{"formula": "HfO6V2", "sg": "Pbcn", "case": "temperature: 300", "xc": "HSE06", "remark": "without scattering by spins", "phonon thermal conductivity in the direction of highest conductivity at 300 K from HSE06 Boltzmann transport calculations [W/(m K)]": 3.58, "average isotopically pure lattice thermal conductivity at 300 K (BTE, HSE06) [W/(m K)]": 3.15, "HSE06 lattice thermal conductivity in the a direction at 300 K from the phonon BTE [W/(m K)]": 2.85, "κ_lat along the b axis at 300 K from the phonon Boltzmann equation in HSE06 [W/(m K)]": 2.99, "BTE-predicted c-direction phonon thermal conductivity κph at 300 K in HSE06 [W/(m K)]": 3.58}
{"formula": "O6ScY3", "sg": "Ia-3", "case": "temperature: 300", "xc": "HSE06", "phonon thermal conductivity in the direction of highest conductivity at 300 K from HSE06 Boltzmann transport calculations [W/(m K)]": 8.26, "average isotopically pure lattice thermal conductivity at 300 K (BTE, HSE06) [W/(m K)]": 8.27, "4ph share of the total scattering rate of heat-carrying phonons at 300 K (HSE06 phonon BTE) [%]": 2.0, "κ-weighted median phonon MFP (HSE06, BTE, 300 K) [nm]": 66.6, "HSE06 lattice thermal conductivity in the a direction at 300 K from the phonon BTE [W/(m K)]": 8.26, "κ_lat along the b axis at 300 K from the phonon Boltzmann equation in HSE06 [W/(m K)]": 8.26}
{"formula": "Zr3O3N2", "sg": "Cmcm", "xc": "HSE06", "phonon thermal conductivity in the direction of highest conductivity at 300 K from HSE06 Boltzmann transport calculations [W/(m K)]": 17.90}
{"formula": "lithium zirconium nitride (Li2ZrN2)", "sg": "P-3m1", "xc": "HSE06", "phonon thermal conductivity in the direction of highest conductivity at 300 K from HSE06 Boltzmann transport calculations [W/(m K)]": 16.95}
{"formula": "B4WY", "sg": "Pbam", "xc": "HSE06", "phonon thermal conductivity in the direction of highest conductivity at 300 K from HSE06 Boltzmann transport calculations [W/(m K)]": 61.47}
{"formula": "ZnGa2GeN4", "sg": "I-42m", "case": "temperature: 300, grain: 2", "xc": "HSE06", "phonon thermal conductivity in the direction of highest conductivity at 300 K from HSE06 Boltzmann transport calculations [W/(m K)]": 92.67, "average isotopically pure lattice thermal conductivity at 300 K (BTE, HSE06) [W/(m K)]": 100.07, "4ph share of the total scattering rate of heat-carrying phonons at 300 K (HSE06 phonon BTE) [%]": 3.1, "κ-weighted median phonon MFP (HSE06, BTE, 300 K) [nm]": 355.5, "HSE06 lattice thermal conductivity in the a direction at 300 K from the phonon BTE [W/(m K)]": 88.82, "κ_lat along the b axis at 300 K from the phonon Boltzmann equation in HSE06 [W/(m K)]": 88.82}